First-principles data

Calculations on the (110) face of GeVO₄ (Cmmm, orthorhombic) (outermost layer O, subsurface V, from the bulk band edges) with r2SCAN+U yield a conduction band minimum below the vacuum level of 5.5 eV.

With r2SCAN, we obtain for Nb₅Fe (P4/mmm, tetragonal) a calculated density of 8.50 g cm⁻³.

With r2SCAN+rVV10, we obtain for C₅H₅AgN₂O₂ (P2₁/c, monoclinic) a DOS effective mass m*_DOS (holes) of 8.4 m₀, a VB effective density of states at room temperature of 6.1e+20 cm⁻³ and a splitting of the top two valence bands of 0.00 eV.

Calculations on C₇H₇Cl₂N (P2₁/c, monoclinic) with HSE06 yield a calculated VBM–CBM gap of 5.1 eV.

Calculations on Ca₂Y₃Si₃O₁₃ (P6₃/m, hexagonal) with r2SCAN shifted to the HSE06 gap yield a calculated blueshift of the absorption onset from the bandgap of 0.01 eV, a direct optical absorption onset E_onset at 10 μm⁻¹ of 2.48 eV, an α at 589 nm (direct transitions only) of 7.3 per μm and a maximum theoretical PV efficiency for a 0.5-micrometer-thick absorber (direct absorption only) of 31.5 %.

With r2SCAN+rVV10, we obtain for Na₂BeBr₄ (Pnma, orthorhombic) an electron effective mass along b of 0.34 m₀, an electron mass parallel to the c-axis of 0.36 m₀ and an effective electron mass in the a direction of 0.36 m₀.

With MACE-MPA-0+D3(BJ) (machine-learned potential), we obtain for YInCu2Te4 (P2/m) a formation energy from the elements of -0.4 eV atom⁻¹.

With r2SCAN, we obtain for the point defect Y_Ti in B11 TiAg (P4/nmm, tetragonal) (1 out of 16) a cell length a of 2.924 Å, a lattice parameter c of 8.224 Å, an average distance from the dopant site to its 12 nearest neighbors of 2.989 Å and a relative change in volume per atom of 2.512 %.

With r2SCAN, we obtain for Na₃(CO₃)F (R-3c, rhombohedral) a me* in the ab plane of 0.61 m₀ and an electron mass parallel to the c-axis of 0.58 m₀.

With BEEF-vdW, we obtain for the (110) face of Y₅ScAl₄ (P4/mmm, tetragonal) (7.5 Å thick film) a calculated VBM–CBM gap of 0.0 eV.

With r2SCAN, we obtain for MgAlIn₂ (I-4m2, tetragonal) ((001) biaxial strain, ε = +3%) a volume per atom of 22 Å^3/atom.

Calculations on NaCeSeS (R3m, rhombohedral) with r2SCAN+rVV10 yield an electron occupation of the 5d subshell per cerium atom of 1.7, an electron occupation of the 4f subshell per cerium atom of 1.2, a Ce 4f-band center vs. VBM (occupied states) of -0.31 eV, an electron occupation of the 4p subshell per selenium atom of 4.8, a Se 4p-band center vs. VBM (occupied states) of -2.76 eV and an electron occupation of the 3p subshell per sulfur atom of 4.8.

With PBEsol, we obtain for AgNa₂VSe₄ (I-42m, tetragonal) (with the lattice vectors of KNa₂VSe₄) a calculated VBM–CBM gap of 0.3 eV.

Calculations on the Ti_Hf–Si_Hf pair in HfO₂ (Pca2₁, orthorhombic) with HSE06 (remark: the host may rearrange around Si_Hf–Ti_Hf(+2)) yield a magnetic moment (q = +2) of 2 μB.

Calculations on holes in rhombohedral CaC₆ with HSE06+SOC yield a thermoelectric power at room temperature and a carrier density of 1e+18 cm⁻³ of -2 uV/K, a thermoelectric power at room temperature and a carrier density of 1e+19 cm⁻³ of -2 uV/K, a thermoelectric power at room temperature and a carrier density of 1e+20 cm⁻³ of -2 uV/K and a thermoelectric power at room temperature and a carrier density of 1e+21 cm⁻³ of -2 uV/K.

Calculations on C₁₅H₁₁Br₂MnN₃ (C2/c, monoclinic) with r2SCAN+rVV10 yield a formation energy relative to the convex hull of 187 meV/atom, a cohesive energy Ec of 5.18 eV atom⁻¹ and a calculated density of 2.08 g cm⁻³.

With r2SCAN with HSE06 band edges, we obtain for the point defect Si_As in zircon-type YAsO₄ (I4₁/amd, tetragonal) (growth conditions giving the lowest defect formation energy) (remark: further charges may be stable) a formation energy with the Fermi level at midgap of 0.06 eV.

Calculations on MnIr₂Al₃ (P4/mmm, tetragonal) ((110) biaxial strain, ε = -2.4%) with PBEsol yield a DOS near EF (about ±0.2 eV) of 0.431 states/eV per atom, a spin polarisation near the Fermi level of -70.54 %, a highest spin moment of any atom of 1.451 μB, a strain-induced change in total energy of 20.38 meV/atom and an average of the two in-plane principal stresses (tension taken as positive) of -10.96 GPa.

Calculations on Rh₂B (Pnma, orthorhombic) with r2SCAN yield an energy below which phonons contribute half of the electrical resistivity at 77 K of 11 meV.

Calculations on the point defect Cl_S in sulvanite-type Cu₃TaS₄ (P-43m, cubic) (growth conditions giving the lowest defect formation energy) with r2SCAN with HSE06 band edges yield an E_form at the VBM (q = +1) of -0.06 eV, an E_form at the VBM (q = 0) of 1.88 eV and an E_form at the VBM (q = -1) of 4.53 eV.

With r2SCAN, we obtain for MgMoN2 (P63/mmc) (+1% uniaxial strain along [0001]) a mean transverse normal strain of -0.116 %.

Calculations on VSnPtTe₆ (Cm, monoclinic) with PBEsol yield a DOS near EF (about ±0.2 eV) of 0.658 states/eV per atom, a spin polarisation near the Fermi level of 24.53 % and a highest spin moment of any atom of 1.349 μB.

With r2SCAN, we obtain for Ca₂Pt₂ZnSn₃ (Cm, monoclinic) a principal EFG component Vzz at the Zn site of 5.02 ×10²¹ V/m², a ηQ(Zn) of 0.06, a magnitude of e²qQ/h at the Zn site of 14.8 MHz and a max. NQR freq. (Zn) of 4.44 MHz.

With r2SCAN, we obtain for Ti₂Mn₂RhIrSi₂ (P-4m2, tetragonal) a Bader partial charge averaged over Ti sites of 1.42 e, a Bader partial charge averaged over Mn sites of -0.06 e, a Bader partial charge averaged over Rh sites of -1.29 e, a Bader partial charge averaged over Ir sites of -1.80 e and a Bader partial charge averaged over Si sites of 0.19 e.